Simulation summary

* molybdenite (MoS$_2$) (No. 194), O-for-S substitution adjacent to a Nb-for-Mo substitution (O$_{S}$–Nb$_{Mo}$): DFT-r2SCAN pair binding energy (Nb$_{Mo}^{-}$ + O$_{S}^{0}$ → (Nb$_{Mo}$–O$_{S}$)$^{-}$, positive = bound) 0.22 eV
* β-Si$_3$N$_4$ (No. 176), P-for-Si substitution adjacent to a P-for-Si substitution (P$_{Si}$–P$_{Si}$): PBE0 pair binding energy (P$_{Si}^{+}$ + P$_{Si}^{+}$ → (P$_{Si}$–P$_{Si}$)$^{2+}$, positive = bound) -0.70 eV, pair binding energy (P$_{Si}^{-}$ + P$_{Si}^{+}$ → (P$_{Si}$–P$_{Si}$)$^{0}$, positive = bound) 1.56 eV, pair binding energy (P$_{Si}^{-}$ + P$_{Si}^{-}$ → (P$_{Si}$–P$_{Si}$)$^{2-}$, positive = bound) 0.43 eV
* cubic diamond (C), substitutional Ge atom adjacent to a substitutional Al atom (Ge$_{C}$–Al$_{C}$): DFT-HSE06 pair binding energy (Al$_{C}^{+}$ + Ge$_{C}^{0}$ → (Al$_{C}$–Ge$_{C}$)$^{+}$, positive = bound) 1.62 eV, pair binding energy (Al$_{C}^{0}$ + Ge$_{C}^{0}$ → (Al$_{C}$–Ge$_{C}$)$^{0}$, positive = bound) -0.81 eV, pair binding energy (Al$_{C}^{-}$ + Ge$_{C}^{0}$ → (Al$_{C}$–Ge$_{C}$)$^{-}$, positive = bound) -3.01 eV
* 4H-SiC, Ti-for-Si substitution adjacent to an O-for-C substitution (Ti$_{Si}$–O$_{C}$): DFT-HSE06 pair binding energy (Fermi level at the valence band maximum, positive = bound) 0.89 eV, pair binding energy (Fermi level in the middle of the gap, positive = bound) 0.89 eV, pair binding energy (Fermi level at the conduction band minimum, positive = bound) 1.89 eV, pair binding energy (neutral defects, positive = bound) 1.49 eV